SnVAsO6 (P312) by DFT-PBEsol (remark: not the ground state) → conventional cell volume 95.32 Å³, number of atoms in the cell 9, volume per atom 10.59 Å³
LiBiPb2O6 (lithium bismuth lead oxide) (P4/mmm) by DFT-r2SCAN → cell volume 147.4 Å³, number of atoms in the cell 10